Calculated properties

## SrSbAs (P3m1)
optB88-vdW results
cell volume V (3 atoms): 92.01 Å³
volume per atom: 30.67 Å³

## Hf<sub>2</sub>CAs (R3m)
TPSS results
cell volume V (hexagonal axes, Z = 3): 189.7 Å³

## MgCuAg<sub>14</sub> (Amm2)
r²SCAN results
cell volume V (32 atoms): 544.0 Å³

## LaSc<sub>2</sub>BiO<sub>6</sub> (R32)
PBEsol results
cell volume V (hexagonal axes): 390.8 Å³
number of formula units Z: 3
volume per atom: 13.03 Å³

## spinel Lu<sub>2</sub>MgS<sub>4</sub>
PBE results
cell volume V (56 atoms): 1333 Å³

## AgCuF<sub>3</sub> (Pm-3m)
SCAN results
cell volume V (Z = 1): 60.66 Å³

## K<sub>3</sub>Ti<sub>2</sub>NH<sub>3</sub>OF<sub>15</sub> (P1)
r²SCAN results
cell volume V: 351.0 Å³
number of formula units Z: 1
volume per atom: 14.04 Å³

## GaAlBi2 (P3m1)
PBEsol results
cell volume V: 127.3 Å³
number of atoms in the cell: 4